Simulation summary

Q: What does r2SCAN give for Ge-for-Ga substitution at the Au/GaAs interface, Au(001) on GaAs(001) (1.56 x 10^14 cm^-2) (remark: the reference site may not be converged; an idealized interface; this method failed its lab check on Si and Ge)?
A: The interfacial segregation energy relative to bulk GaAs is -0.93 eV.